| Crystal | Symmetry | Theory | Remark | Total magnetic moment [μB/formula unit] |
|---|---|---|---|---|
| Cs2Ni3Se4 (cesium nickel selenide) | Ibam | r2SCAN | - | 0.00 |
| Fe2VCl8 (iron vanadium chloride) | C2/m | r2SCAN+U+rVV10 | - | 0.00 |
| hexagonal Laves phase Os2Sc | - | vdW-DF3-opt2 | - | 0.00 |
| Pb2WO5 (lead tungsten oxide) | Cc | PBEsol | - | 0.00 |
| Ac3SbSe2 | P63/mmc | r2SCAN+rVV10 | - | 0.00 |
| Y3AuZn3 intermetallic | Imm2 | r2SCAN | - | 0.79 |
| lithium aluminium oxide | I-42d | r2SCAN | - | 0.00 |
| SiTeY2 | I41/amd | r2SCAN | - | 0.00 |
| RbGeBr3 | R3c | r2SCAN+rVV10 | - | 0.00 |
| chromium(III) nitride | I4/mmm | HSE06 | - | 0.00 |
| PbS | R3m | r2SCAN | - | 0.00 |
| CuO8P2Sr2 | C2/m | PBEsol+SOC | not the ground state | 1.00 |
| BaNd2CuO5 (barium neodymium copper oxide) | P4/mbm | r2SCAN | 4f moments left out; the magnetic order is undecided | 1.00 |
| PmAgBi2 intermetallic | P4/nmm | r2SCAN+rVV10 | 4f moments left out | 0.00 |
| Cs2MoBr6 (cesium molybdenum bromide) | Fm-3m | r2SCAN | - | 2.00 |
| inverse Heusler CoMn2Si | F-43m | LDA | - | 2.91 |